At the DFT-PBEsol level, RuPdAl$_2$ (space group P4/mmm) shows a unit-cell volume (4 atoms) of 53.79 Å³ and a volume per atom of 13.45 Å³.

According to DFT-r2SCAN, Sn$_3$Ge$_2$SiN$_8$ (space group Pm) has a unit cell volume (14 atoms) of 197.4 Å³.

According to TPSS, CaAlF6 (space group Fm-3m) has a unit-cell volume (Z = 4) of 537.3 Å³.

At the DFT-PBEsol level, Al$_2$AsSb (space group R$\bar{3}$m) shows a unit cell volume (hexagonal axes, 12 atoms) of 245.5 Å³.

According to DFT-PBEsol, WMoSi$_4$ (space group I4$_1$/amd) has a cell volume V of 319.3 Å³ and a number of formula units Z of 4.

At the r2SCAN+rVV10 level, EuZn$_2$Sb$_2$ (space group P$\bar{3}$m1) shows a volume of the unit cell (5 atoms) of 129.4 Å³ and a volume per atom of 25.88 Å³.

According to DFT-r2SCAN, BaMnSc2S5 (space group Amm2) has a cell volume V of 3257 Å³, a number of formula units Z of 16 and a volume per atom of 22.62 Å³.

According to DFT-PBEsol, Y$_7$LuC$_3$N (space group R3m) has a unit-cell volume (hexagonal axes) of 770.5 Å³ and a number of formula units Z of 3.

At the DFT-PBE level, Zr$_2$SnSiO$_8$ (space group I$\bar{4}$m2) shows a cell volume V of 298.0 Å³ and a number of formula units Z of 2.

According to PET-OMat-S (machine-learned potential), MoAl (space group Cmmm) has a volume of the unit cell (Z = 2) of 61.25 Å³.

According to MACE-MPA-0 (machine-learned potential), Ge$_7$Si$_3$ (space group R3m) has a volume of the unit cell (hexagonal axes) of 671.8 Å³, a number of atoms in the cell of 30 and a volume per atom of 22.39 Å³.

According to DFT-r2SCAN, Ag$_2$O$_3$ (space group Fdd2) has a unit cell volume (40 atoms) of 499.7 Å³.

At the DFT-PBE level, ScInN$_2$ (space group C2/m) shows a volume of the conventional unit cell of 197.0 Å³, a number of formula units Z of 4 and a volume per atom of 12.31 Å³.

At the DFT-PBEsol level, InBPAs (space group R3m) shows a cell volume V (hexagonal axes) of 230.0 Å³ and a number of atoms in the cell of 12.

At the DFT-PBEsol level, Cu$_3$Ni (space group Pm$\bar{3}$m) shows a unit cell volume of 44.21 Å³ and a number of formula units Z of 1.

At the DFT-PBE level, hexagonal Ag$_2$O (space group P$\bar{3}$m1) shows a cell volume V of 44.22 Å³ and a number of atoms in the cell of 3.

At the r2SCAN+U+rVV10 level, Rb$_2$AgCrCl$_6$ (space group Fm$\bar{3}$m) shows a volume of the unit cell of 1006 Å³ and a number of atoms in the cell of 40.

According to r2SCAN+rVV10, Cs$_2$FeGeTe$_4$ (space group I$\bar{4}$2m) has a unit-cell volume (16 atoms) of 585.4 Å³ and a volume per atom of 36.59 Å³.

According to SevenNet-l3i5 (machine-learned potential), In$_3$P$_2$As (space group P3m1) has a volume of the unit cell (Z = 1) of 164.7 Å³.

According to DFT-r2SCAN, Ta$_5$VAu$_2$ (space group P$\bar{4}$m2) has a cell volume of 138.1 Å³, a number of formula units Z of 1 and a volume per atom of 17.26 Å³.

According to r2SCAN+rVV10, Ba2AsBr (space group R-3m) has a unit-cell volume (hexagonal axes, 12 atoms) of 456.6 Å³.

At the rev-vdW-DF2 level, BSe (space group Fm$\bar{3}$m) shows a unit cell volume of 104.6 Å³ and a number of formula units Z of 4.

According to DFT-r2SCAN, NaGaH4 (space group Cmcm) has a unit cell volume (Z = 4) of 312.0 Å³.

At the OFR2 level, Lu$_4$NO$_3$ (space group Pm$\bar{3}$m) shows a unit cell volume of 101.4 Å³ and a number of formula units Z of 1.